Calculated properties

When NbB (Cmcm) is measured, the density is 7.5 g/cm³.
Task: estimate the r²SCAN result for NbB [Pnma, orthorhombic].
Answer: shear modulus 209 GPa, Young's modulus 500 GPa, Poisson ratio 0.19, density 7.53 g/cm³, hydrostatic bulk modulus 273 GPa and universal anisotropy index 0.06

Experimentally, AgCd2GaS4 (orthorhombic, Pmn21) has a density of 4.7557 g/cm³ (X-ray density).
Task: estimate the r²SCAN result for AgCd₂GaS₄ [I-42m, tetragonal].
Answer: shear modulus 18.8 GPa, Young's modulus 51.3 GPa, Poisson ratio 0.37, density 4.70 g/cm³, hydrostatic bulk modulus 63.5 GPa and universal anisotropy index 1.1

Q: What does r2SCAN+rVV10 give for Mg₂ZnBi₂ [P3m1, trigonal]?
A: The shear modulus is 16.8 GPa, the Young's modulus is 44.7 GPa, the Poisson ratio is 0.33, the density is 6.76 g/cm³, the hydrostatic bulk modulus is 44.2 GPa and the universal anisotropy index is 0.70.

In experiments on Hg4SiS6 (Cc), the density is 6.67 g/cm³ (monoclinic).
Task: estimate the r²SCAN result for Hg₄SiS₆ [Cc, monoclinic].
Answer: shear modulus 17.7 GPa, Young's modulus 46.2 GPa, Poisson ratio 0.31, density 6.47 g/cm³, hydrostatic bulk modulus 40.1 GPa and universal anisotropy index 0.08

Task: estimate the r²SCAN result for Y3Os4Si12 [Cmce].
Answer: shear modulus 108 GPa, Young's modulus 267 GPa, Poisson ratio 0.24, density 7.40 g/cm³, hydrostatic bulk modulus 169 GPa and universal anisotropy index 0.06

Q: What does r²SCAN give for V₃C [Cmcm, orthorhombic]?
A: The shear modulus is 144 GPa and the Young's modulus is 364 GPa.

Q: What does r2SCAN+rVV10 give for GaAl2Te3 [C2/m]?
A: The shear modulus is 13.6 GPa, the Young's modulus is 34.0 GPa, the Poisson ratio is 0.25, the density is 4.50 g/cm³, the hydrostatic bulk modulus is 18.6 GPa and the universal anisotropy index is 2.8.

Task: estimate the r²SCAN result for CaCu₂ [P6/mmm, hexagonal].
Answer: shear modulus 25.5 GPa, Young's modulus 66.9 GPa, Poisson ratio 0.31, density 4.79 g/cm³, hydrostatic bulk modulus 55.1 GPa and universal anisotropy index 0.41

Task: estimate the r²SCAN result for HfZnGe [I4/mmm, tetragonal].
Answer: shear modulus 60.0 GPa, Young's modulus 155 GPa, Poisson ratio 0.29, density 10.4 g/cm³, hydrostatic bulk modulus 123 GPa and universal anisotropy index 1.1

Q: What does r²SCAN give for chalcopyrite TlCuS₂?
A: The shear modulus is 23 GPa and the Young's modulus is 62 GPa.

In the lab, PdB2O4 (I-42d) shows a density of 4.92 g/cm³ (CuB2O4 type, single crystal, calculated from lattice parameters, X-ray).
Task: estimate the r²SCAN result for PdB₂O₄ [I-42d, tetragonal].
Answer: shear modulus 119 GPa, Young's modulus 299 GPa, Poisson ratio 0.26, density 4.91 g/cm³, hydrostatic bulk modulus 204 GPa and universal anisotropy index 0.20

Q: What does r2SCAN+rVV10 give for CaZn₂F₆ [Pbcn, orthorhombic]?
A: The shear modulus is 37 GPa and the Young's modulus is 98 GPa.

Q: What does r²SCAN give for Ca₂MnRh₄As₃ [P-4m2, tetragonal]?
A: The shear modulus is 44.4 GPa, the Young's modulus is 120 GPa, the Poisson ratio is 0.35, the density is 7.28 g/cm³, the hydrostatic bulk modulus is 129 GPa and the universal anisotropy index is 0.18.

Q: What does r²SCAN give for TaRhPd6 [I4/mmm]?
A: The shear modulus is 82.0 GPa, the Young's modulus is 217 GPa, the Poisson ratio is 0.32, the density is 12.8 g/cm³, the hydrostatic bulk modulus is 206 GPa and the universal anisotropy index is 0.72.

Q: What does r2SCAN+rVV10 give for Cd₂Te₃O₉ [P2₁/c, monoclinic]?
A: The shear modulus is 44 GPa and the Young's modulus is 113 GPa.

Q: What does r²SCAN give for EuAuP [P63/mmc]?
A: The shear modulus is 42.1 GPa, the Young's modulus is 107 GPa, the Poisson ratio is 0.27, the density is 9.54 g/cm³, the hydrostatic bulk modulus is 73.9 GPa and the universal anisotropy index is 0.27.

Q: What does r²SCAN give for Ca₂MgAsP [Cmc2₁, orthorhombic]?
A: The shear modulus is 33.8 GPa, the Young's modulus is 83.1 GPa, the Poisson ratio is 0.23, the density is 2.85 g/cm³, the hydrostatic bulk modulus is 49.9 GPa and the universal anisotropy index is 0.27.

Q: What does r2SCAN+U give for SrZnCo(PO₄)₂ [P-1, triclinic]?
A: The shear modulus is 43 GPa and the Young's modulus is 111 GPa.

Q: What does r²SCAN give for Ba₃LuB₉O₁₈ [P6₃/m, hexagonal]?
A: The shear modulus is 32.4 GPa, the Young's modulus is 82.2 GPa, the Poisson ratio is 0.27, the density is 4.30 g/cm³, the hydrostatic bulk modulus is 50.5 GPa and the universal anisotropy index is 1.9.

Q: What does r²SCAN give for Hf4C3N [Pm-3m]?
A: The shear modulus is 207 GPa, the Young's modulus is 489 GPa, the Poisson ratio is 0.18, the density is 12.9 g/cm³, the hydrostatic bulk modulus is 257 GPa and the universal anisotropy index is 0.01.

Task: estimate the r²SCAN result for MgTi₃Co₄ [R-3m, rhombohedral].
Answer: shear modulus 91.2 GPa, Young's modulus 226 GPa, Poisson ratio 0.24, density 6.34 g/cm³, hydrostatic bulk modulus 145 GPa and universal anisotropy index 0.00

Task: estimate the r2SCAN+U result for Ni5HfO4(BO3)2 [Pbam].
Answer: shear modulus 71 GPa and Young's modulus 188 GPa

Task: estimate the r²SCAN result for Sc3ZnO [Cmcm].
Answer: shear modulus 66 GPa and Young's modulus 164 GPa

Q: What does r²SCAN give for Na2PtF6 [P321]?
A: The shear modulus is 12.1 GPa, the Young's modulus is 32.5 GPa, the Poisson ratio is 0.34, the density is 4.62 g/cm³, the hydrostatic bulk modulus is 33.4 GPa and the universal anisotropy index is 0.89.